Formula & Symmetry & Theory & Result \\
\hline
Cu2 Sb1 & Fm$\bar{3}$m, #225 & DFT-PBEsol & cell volume 213.0 Å³; number of formula units Z 4; volume per atom 17.75 Å³ \\
Hg1 O4 W1 & C2/c, #15 & r2SCAN+rVV10 & cell volume V (Z = 4) 319.9 Å³ \\
Ge2Sn2SeTe3 & P4/mmm & PET-OMat-S (machine-learned potential) & cell volume V 230.8 Å³; number of atoms in the cell 8; volume per atom 28.85 Å³ \\
Hg3 S1 Te2 & C2, #5 & DFT-HSE06 & unit-cell volume 384.8 Å³; number of atoms in the cell 12 \\